Calculations on Ir2MnTa (I4/mmm) with r2SCAN yield an energy above the ground-state hull of 0.0 meV atom⁻¹, a cohesion energy of 6.99 eV atom⁻¹, a density of states at the Fermi level of 0.26 per eV per atom, a bare Sommerfeld coefficient of 2.48 mJ/(mol K²), a mass density of 17.09 g cm⁻³ and a SOC-corrected formation energy of -0.635 eV atom⁻¹.